First-principles data

Within HSE12s, a (001)-oriented Ta10Nb surface (space group C2/m, #12) (7.1 Å thin film) is found to have a work function φ of 3.81 eV.

Within DFT-r2SCAN, the (110) surface of FeSnRuO6 (space group P42nm) (ending in O (out of 3 O) over 2 O (out of 3 O) and Fe2Sn2Ru2O6) is found to have a work function φ of 6.41 eV.

a (001)-oriented ZrPd2Pt surface (space group Cmcm, #63) was studied in DFT-r2SCAN, where its work function φ equals 4.74 eV.

a (101)-oriented Zr4CoPt surface (space group P4/mcc, #124) (4.1 Å thin film) was studied in DFT (LDA), where its work function φ equals 3.10 eV.

Within DFT-r2SCAN, a (101)-oriented Y6GaAl2 surface (space group Immm, #71) (top layer a half layer of Ga, then Y) is found to have a work function φ of 3.32 eV.

a (001)-oriented HoTiSi surface (space group P4/nmm, #129) was studied in DFT-r2SCAN, where its work function φ equals 2.81 eV.

a (010)-oriented Sr3In4Al2 surface (space group C2/m, #12) (4.9 Å thin film) was studied in HISS, where its work function φ equals 2.89 eV.

Within DFT-HSE06, a (101)-oriented Hf5NbRu4 surface (space group P4/mmm, #123) (12.6 Å thin film) is found to have a work function φ of 3.72 eV.

A 2D sheet of TaWMo3S10 (space group Cm, #8) (number of layers: 1) was studied in DFT (LDA), where its work function φ equals 6.08 eV.

Within DFT-r2SCAN, a (201)-oriented VMn4B3 surface (space group I4/mcm, #140) is found to have a work function φ of 4.28 eV.

a (112)-oriented Co2ZnGa surface (space group I4/mmm, #139) (top layer Co2ZnGa, then Co2ZnGa) was studied in DFT-r2SCAN, where its work function φ equals 4.53 eV.

Within DFT-r2SCAN, the (10-10) surface of Y5Sn3 (space group P63/mcm) (ending in Y over Y and Sn) is found to have a work function φ of 2.86 eV.